Formula; Symmetry; Method; Remark; Result
rhombohedral GeSb2Te4; R3m; r2SCAN+rVV10; -; "unit cell volume (hexagonal axes) 656.4 Å³; number of atoms in the cell 21; volume per atom 31.26 Å³"
Gd2Y3P4; C2/m; PBE; -; "volume of the unit cell 450.9 Å³; number of atoms in the cell 18; volume per atom 25.05 Å³"
orthorhombic CaBiS2Cl; Pnma; r2SCAN+rVV10; -; "unit cell volume 512.8 Å³; number of atoms in the cell 20"
monoclinic Mo2S3Se; P2/m; PBE+D3(BJ); -; "conventional cell volume 214.6 Å³; number of formula units Z 2; volume per atom 17.88 Å³"
tetragonal Pb2ZrTiO6; P4mm; HSE06; -; unit-cell volume (10 atoms) 138.0 Å³
rhombohedral Ba2SrLu4O9; R3; MACE-MPA-0 (machine-learned potential); -; volume of the unit cell (hexagonal axes, Z = 3) 769.5 Å³
tetragonal SiGa; I-4m2; PET-OMAD-S (machine-learned potential); -; "volume of the conventional unit cell 66.27 Å³; number of atoms in the cell 4; volume per atom 16.57 Å³"
Fr5CuO2Po; P4/mmm; optPBE-vdW; -; "unit cell volume 375.1 Å³; number of formula units Z 1"
tetragonal Mg29In2Te32; P-42m; r2SCAN+rVV10; -; volume of the unit cell (63 atoms) 2128 Å³
tetragonal MnAu2; I4/mmm; SevenNet-0 (machine-learned potential); -; "unit cell volume 102.5 Å³; number of formula units Z 2"
delafossite AgInO2; R-3m; PET-OMat-S+D3(BJ) (machine-learned potential); -; unit cell volume (hexagonal axes, Z = 3) 179.9 Å³
columbite-type MgV2O6; -; r2SCAN; -; volume of the conventional unit cell (Z = 4) 362.2 Å³
tetragonal WPdSi; I4mm; PBE; -; "volume of the unit cell 86.92 Å³; number of atoms in the cell 6"
tetragonal YInAlP3; I4mm; PBE; -; "conventional cell volume 246.0 Å³; number of atoms in the cell 12"
Cs2SiClBr5; I4mm; LDA; -; unit cell volume (18 atoms) 534.6 Å³
cubic Sc2MgTl; Fm-3m; PBEsol; -; volume of the unit cell (Z = 4) 350.5 Å³
tetragonal LaMnTiSn2; I-4m2; r2SCAN; doubtful; "volume of the conventional unit cell (Z = 2) 242.8 Å³; volume per atom 24.28 Å³"
triclinic SbI3F8; P-1; LDA; -; "conventional cell volume 207.3 Å³; number of atoms in the cell 12; volume per atom 17.27 Å³"
trigonal MoTe5O18; P-3; r2SCAN+rVV10; -; "volume of the conventional unit cell (24 atoms) 273.8 Å³; volume per atom 11.41 Å³"
cubic Hf3TaN; Pm-3m; r2SCAN; -; cell volume (Z = 1) 87.53 Å³
PbTh2O4F2; P-3m1; r2SCAN; -; "cell volume V 277.4 Å³; number of formula units Z 2"
Ni3Ag3Sn2; R3m; PBE; -; "unit cell volume (hexagonal axes) 388.1 Å³; number of atoms in the cell 24; volume per atom 16.17 Å³"
orthorhombic Sr2PtAuZn2Si4; C222; vdW-DF; -; cell volume (20 atoms) 406.2 Å³
cubic Fe4Ir8In3Ga; Pm-3m; r2SCAN; -; "unit cell volume 238.1 Å³; number of formula units Z 1; volume per atom 14.88 Å³"
tetragonal UCoP2; P4/nmm; r2SCAN; -; unit-cell volume (Z = 2) 128.7 Å³
rhombohedral KLuO2; R-3m; r2SCAN; -; "conventional cell volume (hexagonal axes) 182.5 Å³; number of formula units Z 3"
tetragonal Be15GeSi16As32; I-4; r2SCANh; -; unit cell volume (Z = 2) 2437 Å³
tetragonal BaMgO2; P4/nmm; rigid-ion Morse (force field); -; "unit cell volume 121.7 Å³; number of formula units Z 2; volume per atom 15.22 Å³"
rhombohedral Ag3Pd3Sn2; R3m; WC; -; "unit cell volume (hexagonal axes) 407.3 Å³; number of atoms in the cell 24"
orthorhombic Na2LiGaBr4; Imma; r2SCAN+rVV10; -; "volume of the conventional unit cell 826.2 Å³; number of atoms in the cell 32"
ScHfRuCo; P4mm; PBEsol; -; "volume of the unit cell 62.19 Å³; number of atoms in the cell 4"
SrMg8Ga4; I4/mmm; r2SCAN; -; "volume of the unit cell 554.8 Å³; number of atoms in the cell 26"